HfBa₂S₄ in I4/mmm, No. 139 was studied in r2SCAN+rVV10, where its εs equals 28.5.
Within r2SCAN+rVV10, AgLaBaCl₆ in P3, No. 143 is found to have an εs of 11.1.
In experiments on SiO2 (amorphous), the static permittivity is 3.9 (298 K). high cristobalite (silicon(IV) oxide) was studied in DFT (PBE), where its εs equals 3.8.
poyarkovite (Hg₃OCl) was studied in DFT (r2SCAN), where its εs equals 19.2.
Within r2SCAN+rVV10, Al₂TeS₄ in P4₂/mnm, No. 136 is found to have an εs of 16.8.
When KCl (Fm-3m) is measured, the static permittivity is 4.68 (temperature doubtful, printed as about 20 K). Within DFT (PBE), muriate of potash is found to have an εs of 5.4.
beta-quartz-type beryllium difluoride was studied in DFT (PBE), where its εs equals 3.4.
DySI in Pmmn, No. 59 was studied in r2SCAN+D4, where its εs equals 8.9.
Within r2SCAN+rVV10, CdBa₂As₂ in Cmc2₁, No. 36 is found to have an εs of 17.1.
germanium(II) iodide in Pnma, No. 62 was studied in r2SCAN+rVV10, where its εs equals 30.4.
corundum-type diindium trioxide was studied in DFT (PBE) (remark: doubtful), where its εs equals 13.8.
calcium tantalum oxynitride in Pmc2₁, No. 26 was studied in DFT (r2SCAN), where its εs equals 64.1.
half-Heusler ZrNiGe in F-43m was studied in DFT (PBEsol) (remark: doubtful), where its εs equals 25.2.
In experiments on SO3 (phase not stated), the static permittivity is 3.64 (292 K, at 357 MHz). Within r2SCAN+D4, sulfur(VI) oxide in P2₁/c, No. 14 is found to have an εs of 5.1.